DFT results

[r2SCAN with HSE06's shift] amorphous Ge₂₅Te₃₈Se₃₇ (remark: a learned potential made the glass; this method failed a lab check: Tauc gap, between like materials): calculated Tauc gap = 0.984 eV
[r2SCAN with HSE06's shift] amorphous 53SiO₂·47CaO (remark: a learned potential made the glass): calculated Tauc gap = 6.402 eV, n (λ = 633 nm) = 1.632
[r2SCAN with HSE06's shift] amorphous 39.2TiO₂·32HfO₂·25.8SiO₂·3.1Ta₂O₅ (remark: a learned potential made the glass): calculated Tauc gap = 4.232 eV, n (λ = 633 nm) = 2.061
[r2SCAN with HSE06's shift] amorphous Sn₁₃Se₈₇ (remark: a learned potential made the glass; this method failed a lab check: Tauc gap, between like materials): calculated Tauc gap = 1.422 eV
[r2SCAN with HSE06's shift] amorphous Ge₂₁Sb₅Te₇₄ (remark: a learned potential made the glass; this method failed a lab check: Tauc gap, between like materials): calculated Tauc gap = 0.607 eV
[r2SCAN with HSE06's shift] amorphous 61.5SiO₂·19.2B₂O₃·9Al₂O₃·10.3SrO (remark: a learned potential made the glass): calculated Tauc gap = 6.843 eV, n (λ = 633 nm) = 1.517
[r2SCAN with HSE06's shift] amorphous 82ZrO₂·9.3La₂O₃·8.7HfO₂ (remark: a learned potential made the glass): calculated Tauc gap = 5.164 eV, n (λ = 633 nm) = 2.162
[r2SCAN with HSE06's shift] amorphous Hf₀.₅₉Al₀.₄₁O₁.₂₁₈N₀.₃₈₅ (remark: a learned potential made the glass): calculated Tauc gap = 4.049 eV, n (λ = 633 nm) = 2.109
[r2SCAN with HSE06's shift] amorphous Ge₃₀Sb₂₁Se₄₉ (remark: a learned potential made the glass; this method failed a lab check: Tauc gap, between like materials): calculated Tauc gap = 0.828 eV
[r2SCAN with HSE06's shift] amorphous Si₀.₉₁Mg₀.₀₉O₀.₂₄₄N₁.₁₁₁ (remark: a learned potential made the glass): calculated Tauc gap = 4.527 eV, n (λ = 633 nm) = 1.957
[r2SCAN with HSE06's shift] amorphous Ge₂₇Te₄₀Se₃₃ (remark: a learned potential made the glass; this method failed a lab check: Tauc gap, between like materials): calculated Tauc gap = 0.910 eV
[r2SCAN with HSE06's shift] amorphous Si46Li23Ti19Al12 oxide (remark: a learned potential made the glass): calculated Tauc gap = 4.814 eV, n (λ = 633 nm) = 1.669
[r2SCAN with HSE06's shift] amorphous Si₀.₆₇Al₀.₂₃Zr₀.₁O₁.₂₅₇N₀.₄₁₉ (remark: a learned potential made the glass): calculated Tauc gap = 3.931 eV, n (λ = 633 nm) = 1.736
[r2SCAN with HSE06's shift] amorphous 75HfO₂·25SiO₂ (remark: a learned potential made the glass): calculated Tauc gap = 5.69 eV, n (λ = 633 nm) = 1.941
[r2SCAN with HSE06's shift] amorphous Hf60Ti40 oxide (remark: a learned potential made the glass): calculated Tauc gap = 4.300 eV, n (λ = 633 nm) = 2.201
[r2SCAN with HSE06's shift] amorphous Ge₃₇As₂₃Se₄₀ (remark: a learned potential made the glass; this method failed a lab check: Tauc gap, between like materials): calculated Tauc gap = 0.962 eV
[r2SCAN with HSE06's shift] amorphous Ga₁₇Ge₂₇Sb₂₅Te₃₁ (remark: a learned potential made the glass; this method failed a lab check: Tauc gap, between like materials): calculated Tauc gap = 0.424 eV
[r2SCAN with HSE06's shift] amorphous 83.1HfO₂·9.3Ta₂O₅·7.7ZrO₂ (remark: a learned potential made the glass): calculated Tauc gap = 5.089 eV, n (λ = 633 nm) = 2.117
[r2SCAN with HSE06's shift] amorphous 72HfO₂·22Ta₂O₅·6.1ZrO₂ (remark: a learned potential made the glass): calculated Tauc gap = 4.87 eV, n (λ = 633 nm) = 2.096
[r2SCAN with HSE06's shift] amorphous Al₀.₇₆Si₀.₂₄O₁.₁₇₈N₀.₂₉₅ (remark: a learned potential made the glass): calculated Tauc gap = 5.413 eV, n (λ = 633 nm) = 1.727
[r2SCAN with HSE06's shift] amorphous Al57Hf24Nb19 oxide (remark: a learned potential made the glass): calculated Tauc gap = 4.395 eV, n (λ = 633 nm) = 1.923
[r2SCAN with HSE06's shift] amorphous 58.7Ta₂O₅·41.3SiO₂ (remark: a learned potential made the glass): calculated Tauc gap = 4.897 eV, n (λ = 633 nm) = 1.903
[r2SCAN with HSE06's shift] amorphous Zr55Y45 oxide (remark: a learned potential made the glass): calculated Tauc gap = 5.107 eV, n (λ = 633 nm) = 2.097
[r2SCAN with HSE06's shift] amorphous Ge₁₅As₄₅Se₄₀ (remark: a learned potential made the glass; this method failed a lab check: Tauc gap, between like materials): calculated Tauc gap = 1.271 eV